First-principles data

formula & space group & theory & magnetic moment [μB/atom] \\
\hline
U2BiSe & R-3m & r2SCAN & 0.00 \\